{"formula": "Al₃PdIr₂Zr₃", "case": "(10-10) film, thickness ≈ 12 Å, indices referred to the ordered cell, Hf substituted for the outermost Zr", "xc": "optPBE-vdW", "vacuum work function [eV]": 4.32}
{"formula": "Rb2CdF2I2", "sg": "I4/mmm", "case": "-1% biaxial strain in the (001) plane", "xc": "r2SCAN", "relative change in the (001) interplanar spacing [%]": 0.601}
{"formula": "In₂Pd₃Sc", "sg": "P3̄m1", "xc": "r2SCAN", "average volume of scandium atoms by Bader partitioning [Å³]": 10.5, "average volume of palladium atoms by Bader partitioning [Å³]": 20.0, "average volume of indium atoms by Bader partitioning [Å³]": 17.1}
{"formula": "garnet YAG", "case": "Cu diffusing interstitially, charge state +1", "xc": "r2SCAN", "remark": "this method missed its lab check", "E_mig for diffusion in three dimensions [eV]": 0.41}
{"formula": "ScGe₂SbTe₅", "sg": "P3m1", "case": "under biaxial strain of +1% in the (0001) plane", "xc": "GW (G₀W₀@r2SCAN)", "calculated minimum direct band gap [eV]": 0.618}
{"formula": "GaAgP₂Se₆", "sg": "P3̄1c", "case": "V_{P}, under the most favorable growth conditions for the defect", "xc": "r2SCAN+rVV10 with HSE06 band edges", "E_f(q = +1, E_F = E_VBM) [eV]": 0.59, "E_f(q = -1, E_F = E_VBM) [eV]": 2.76}
{"formula": "methylammonium hexafluorosilicate (C₂H₁₂F₆N₂Si)", "sg": "C2/c", "xc": "r2SCAN+rVV10", "energy above the hull (EAH) [meV atom⁻¹]": 51, "cohesion energy [eV/atom]": 4.06, "crystallographic density D_x [g/cm³]": 1.69}
{"formula": "columbite-type magnesium metavanadate", "case": "vanadium-on-Mg antisite defect", "xc": "DD-RSH-CAM", "(+2/+3) level relative to the valence band maximum [eV]": 1.39, "(+2/+3) level's depth below the conduction band minimum [eV]": 3.09, "(+1/+2) level relative to the valence band maximum [eV]": 2.04, "(+1/+2) level's depth below the conduction band minimum [eV]": 2.44, "(−1/+1) level relative to the valence band maximum [eV]": 2.18, "(−1/+1) level's depth below the conduction band minimum [eV]": 2.30}
{"formula": "CoZr₄Si", "sg": "P4/mcc", "xc": "r2SCAN", "Zr 4d PDOS at E_F (states/eV/Zr atom)": 0.93, "Co 3d PDOS at E_F (states/eV/Co atom)": 0.75, "Si 3p PDOS at E_F (states/eV/Si atom)": 0.18}
{"formula": "InAgSeS", "sg": "R3m", "xc": "HSEsol", "calculated minimum direct band gap [eV]": 0.572}
{"formula": "AlGaAcH", "sg": "P3m1", "xc": "r2SCAN", "EFG tensor eigenvalue V_zz for Al [×10²¹ V/m²]": 2.08, "η_Q(Al)": 0.00, "magnitude of C_Q(Al) [MHz]": 7.37, "position of the highest-frequency peak in the aluminum NQR spectrum [MHz]": 2.21, "EFG tensor eigenvalue V_zz for H [×10²¹ V/m²]": 0.177, "η_Q(H)": 0.00}
{"formula": "Rh₄TaSc₃", "sg": "P4/mmm", "xc": "r2SCAN", "C11 [GPa]": 212, "C12 [GPa]": 91.4, "C13 [GPa]": 119, "C33 [GPa]": 197, "C44 [GPa]": 60.2, "C66 [GPa]": 51.9}
{"formula": "C₁₀H₅BrCl₂N₂", "sg": "P2₁", "xc": "r2SCAN+rVV10", "B/G ratio": 2.65, "v_l [km s⁻¹]": 3.12, "transverse speed of sound [km s⁻¹]": 1.56, "average sound velocity [km s⁻¹]": 1.75, "characteristic Debye temperature Θ [K]": 223, "κ_min [W/mK]": 0.63}
{"formula": "MgZnSe2", "sg": "R3m", "case": "at 300 K", "xc": "r2SCAN+rVV10", "lattice contribution to the thermal conductivity parallel to a [W/mK]": 14, "lattice thermal conductivity along the b axis [W/mK]": 14, "phonon thermal conductivity parallel to c [W/mK]": 12}
{"formula": "Ti11Sb5", "sg": "I422", "xc": "r2SCAN", "average volume of titanium atoms by Bader partitioning [Å³]": 13.6, "average volume of antimony atoms by Bader partitioning [Å³]": 29.0}
{"formula": "orthorhombic arsenic pentoxide", "lab value": "formation enthalpy -924.9 kJ/mol", "xc": "LAK", "ΔE_f [eV/atom]": -1.23}
{"formula": "AlNb₂C MAX phase", "lab value": "shear modulus 117 GPa, Young's modulus 286 GPa", "xc": "r2SCAN+rVV10", "shear modulus [GPa]": 122, "Young modulus [GPa]": 301}
{"formula": "manganese dioxide (MnO₂)", "sg": "Pbca", "xc": "r2SCAN", "magnetization M [μB per atom]": 0.00}
{"formula": "TiO₂ (100) [P4₂/mnm] with a KLuS₂ (101̄1) overlayer", "xc": "r2SCAN+rVV10", "work per unit area to separate the interface into two free surfaces [J/m2]": 0.276, "minimum distance across the interface d_min [Å]": 2.70, "interface dipole [eV]": -1.14}
{"formula": "BeZnS₂", "sg": "I4̄2d", "xc": "r2SCAN", "average volume per atom [Å3/atom]": 16.8}
{"formula": "alpha-Si3N4", "sg": "P31c", "case": "B on Si's site, site 6c at 0.09 0.83 0.29", "xc": "r2SCAN with HSE06 band edges", "no. of unpaired e⁻ (charge +1)": 2, "no. of unpaired e⁻ (charge 0)": 1, "no. of unpaired e⁻ (charge -1)": 0.00}
{"formula": "SnAlHf₆", "sg": "P4/mmm", "xc": "r2SCAN", "shear modulus [GPa]": 53.2, "Young modulus [GPa]": 138, "negative ratio of transverse to axial strain": 0.30, "crystallographic density D_x [g/cm³]": 12.1, "incompressibility K [GPa]": 115, "universal anisotropy": 2.5}
{"formula": "CrInSbO₆", "sg": "P4₂nm", "xc": "r2SCAN+U", "B/G ratio": 2.56, "v_l [km s⁻¹]": 7.18, "transverse speed of sound [km s⁻¹]": 3.64, "average sound velocity [km s⁻¹]": 4.08, "characteristic Debye temperature Θ [K]": 542, "κ_min [W/mK]": 1.6}
{"formula": "InPt₆Ba₂Ge", "sg": "C2/m", "xc": "r2SCAN", "minimum platinum–germanium bond distance d_min [Å]": 2.48, "minimum platinum–indium bond distance d_min [Å]": 2.70, "minimum barium–platinum bond distance d_min [Å]": 3.25}